Q: What does r2SCAN+rVV10 give for Cs2SnSe2S [C2/m]?
A: The calculated bandgap is 2.40 eV.

Q: What does HSE06+D3(BJ) give for C13H6F4O4S [P212121]?
A: The calculated bandgap is 3.73 eV.

Task: estimate the DFT (r2SCAN) result for Cu$_{2}$Be$_{2}$GeO$_{5}$ [P1].
Answer: calculated bandgap 0.37 eV

Q: What does hybrid DFT (HSE06) give for Mg$_{3}$STe$_{2}$ [P$\bar{3}$m1] (biaxially strained by -1% in the (10$\bar{1}$0) plane)?
A: The calculated bandgap is 1.08 eV.